{"formula": "Hg3Ti6N4", "sg": "P63/mmc", "case": "(0001) surface", "xc": "r2SCAN", "remark": "on (0001), next to Hg", "energy of H2O's fragments side by side in r2SCAN [eV]": 0.76}